DFT results

With r2SCAN+rVV10 with HSE06 band edges, we obtain for cubic ZrW₂(111)/tetragonal MgF₂(101) (remark: this method failed a lab check: a barrier's change between two metals on one substrate) an electron Schottky barrier of 2.41 eV and a hole Schottky barrier of 7.22 eV.
Calculations on monoclinic Ag3 Br2 Cl6 Zr1 [C2/m, no. 12] with r2SCAN+rVV10 yield a volume per atom of 25.0 Å^3/atom.
With DFT-PBEsol, we obtain for Zr8Ge7MoO32 [I-4] a crystal density of 6.10 g/cm^3 and an E_compound − E_competing phases of 32 meV per atom.
Calculations on Sr3MoO6 [P21/c] with hybrid DFT (HSE06) yield a calculated direct band gap of 3.885 eV.
Calculations on tetragonal HgCdTe₂(100) [zincblende (110)] with a cubic CdS(110) overlayer with r2SCAN+rVV10 yield an ideal work of separation of 0.28 J/m², a minimum interfacial distance of 2.54 Å and an interfacial dipole of 0.55 eV.
Calculations on orthorhombic As1 P1 Ru1 [Pmn2₁, no. 31] with r2SCAN shifted to the HSE06 gap yield a calculated optical absorption onset relative to Eg of 0.55 eV, an E_onset (direct absorption, α = 10/μm) of 1.95 eV, an optical absorption coefficient for vertical transitions at a wavelength of 589 nm of 20 per μm and a maximum theoretical PV efficiency for a 0.5-micrometer-thick absorber (direct absorption only) of 17.2 %.
With DFT-PBEsol, we obtain for monoclinic Al1 In1 N5 Sc2 Y1 [C2/m, no. 12] (remark: doubtful) a hole effective mass (harmonic mean over directions) of 0.729 mₑ.
With hybrid DFT (HSE06), we obtain for Sr3Ga3NbSi2O14 [P321] an ε∞ of 3.17, a refractive index of 1.78, a birefringence magnitude of 0.064, a R (below Eg) of 0.079 and an optical polarizability of 30.4 Å³ per formula unit.
With r2SCAN with spin–orbit coupling, we obtain for Ni2CoSi [P21/m] a magnetic polarization J (spin only) of 0.48 T.
With DFT (r2SCAN), we obtain for orthorhombic Cu1 Hf1 Se3 Tl1 [Cmcm, no. 63] a mean force-constant self-term for Tl of 20 N/m, a mean force-constant self-term for Cu of 70 N/m, a mean force-constant self-term for Hf of 121 N/m and a mean force-constant self-term for Se of 112 N/m.
Calculations on tetragonal PZT 50/50 [P4mm, no. 99] with DFT (r2SCAN) yield a formation energy relative to the convex hull of 37 meV per atom, a cohesion energy of 5.91 eV/atom, a crystal density of 7.88 g/cm^3 and a heat of formation with spin-orbit effects included of -2.543 eV/atom.
With r2SCAN+rVV10, we obtain for orthorhombic Mn1 Sn2 Te3 [Pnma, no. 62] a Mn-projected spin moment magnitude from a calculation with spin-orbit coupling of 4.27 μB.
With DFT (r2SCAN), we obtain for Al2PNbO8 [Cmmm] a frequency of the lowest Γ-point optical mode (negative values denote imaginary frequencies) of -190.7 cm⁻¹, a mean electronic dielectric constant ε∞ of 4.294 and a long-wavelength index of refraction (isotropic average) of 2.072.
Calculations on orthorhombic Rh2 Ru1 Ta1 [Cmcm, no. 63] with r2SCAN+SOC (remark: doubtful: it includes the strain energy of another functional's geometry) yield an enthalpy of mixing ΔH_mix from the P63/mmc end members TaRh₃ and TaRu₃ of -10.20 meV per atom.
Calculations on an Al–C defect pair (Al_Si–C_Si) in diamond cubic silicon [Fd-3m, no. 227] with hybrid DFT (HSE06) yield an Eb (Fermi energy at the valence band edge, positive = bound) of 0.71 eV, an Eb (Fermi energy at mid-gap, positive = bound) of 0.71 eV, an Eb (Fermi energy at the conduction band edge, positive = bound) of 0.71 eV and an Eb (neutral defects, positive = bound) of 0.71 eV.
Calculations on orthorhombic As1 Ca2 Cl1 Mg2 Te2 [Imm2, no. 44] with hybrid DFT (HSE06) yield a ΔEf of -1.38 eV/atom.
Calculations on tetragonal Na2 S4 Sr1 U1 [I-4m2, no. 119] with DFT (r2SCAN) yield a mean net atomic charge of Na from Bader analysis of 0.86 e, a mean net atomic charge of Sr from Bader analysis of 1.51 e, a mean net atomic charge of U from Bader analysis of 2.14 e and a mean net atomic charge of S from Bader analysis of -1.34 e.
Calculations on YPd4Sn12 [Im-3] with DFT (r2SCAN) yield a bare conduction-electron plasma energy Ep of 3.32 eV, a lowest plasmon energy ħω_pl of 13.93 eV, a Q_LSP (−ε′/ε″) at 633 nm of 0.29, a solar absorptance of an opaque sample of 31 %, a visible light transmission (VLT) through a 10 nm film of 14 % and an average interband dielectric loss factor ε″ over the 800–2500 nm band of 61.
Calculations on Lu2O2Se [P-3m1] with DFT (r2SCAN) yield a magnitude of the O quadrupole coupling constant of 1.24 MHz, a highest nuclear quadrupole resonance frequency of oxygen of 0.372 MHz, an electric field gradient (EFG) Vzz at selenium nuclei of 7.35 ×10²¹ V/m² and a Se-site field-gradient asymmetry parameter of 0.00.
Calculations on holes in WO3 [Pbcn] with HSE06 with spin–orbit coupling yield a Seebeck coefficient S at T = 300 K and doping concentration 1e+18 cm⁻³ of 750 uV/K, a Seebeck coefficient S at T = 300 K and doping concentration 1e+19 cm⁻³ of 552 uV/K, a Seebeck coefficient S at T = 300 K and doping concentration 1e+20 cm⁻³ of 355 uV/K and a Seebeck coefficient S at T = 300 K and doping concentration 1e+21 cm⁻³ of 167 uV/K.
Calculations on electrons in monoclinic B2 S6 Sr3 [C2/c, no. 15] with r2SCAN with spin–orbit coupling yield a peak thermoelectric power factor per relaxation time at 300 K of 12 ×10¹⁰ W/(m K² s), a peak thermoelectric power factor per relaxation time at 600 K of 19 ×10¹⁰ W/(m K² s) and a peak thermoelectric power factor per relaxation time at 900 K of 23 ×10¹⁰ W/(m K² s).
Calculations on cubic Mn4 Ti1 W1 [F-43m, no. 216] with DFT (r2SCAN) yield a ΔEf of 0.15 eV/atom.
With r2SCAN+rVV10 with HSE06 band edges, we obtain for tetragonal ThOTe(001)/rhombohedral RbErS₂(0001) (remark: 4f levels left out) a valence-band offset (ThOTe minus RbErS₂) of -0.507 eV and a conduction-band offset (ThOTe minus RbErS₂) of -3.13 eV.
With PET-OMAD-S+D3(BJ) (machine-learned potential), we obtain for trigonal Cd3 Mg1 S3 Se1 [P3m1, no. 156] a ΔEf of -0.82 eV/atom.